Simulation summary

| compound | symmetry | functional | remark | result | measured |
|---|---|---|---|---|---|
| Bi4HfZr | P2/m | r2SCAN+rVV10 | - | interband contribution to ε_2 at 0.5 eV 13; interband contribution to ε_2 at 0.75 eV 26; interband contribution to ε_2 at 1 eV 20; interband contribution to ε_2 at 1.25 eV 13; interband contribution to ε_2 at 1.5 eV 20; interband contribution to ε_2 at 2 eV 30 | - |
| CrSiTa | Pnma | r2SCAN meta-GGA | - | electric field gradient (EFG) V_zz at tantalum nuclei 9.80 ×10²¹ V/m²; EFG asymmetry parameter η at the Ta site 0.33; absolute value of the nuclear quadrupole coupling constant of tantalum 751 MHz; highest ν_NQR(Ta) 159 MHz; electric field gradient (EFG) V_zz at chromium nuclei 2.42 ×10²¹ V/m²; EFG asymmetry parameter η at the Cr site 0.28 | - |
| wurtzite CdS | P63mc | BLYP | - | elastic modulus C33 79.7 GPa; elastic modulus C44 15.3 GPa; elastic modulus C66 17.1 GPa | C33 93.6 GPa (hexagonal, single crystal, constant electric field), C44 14.3 GPa (hexagonal, single crystal), C66 16.2 GPa (hexagonal, class 6mm) |
| MgHfZn | I4mm | HSE06 hybrid DFT | without LO-TO splitting | highest-frequency Γ mode without LO–TO splitting 228 cm-1 | - |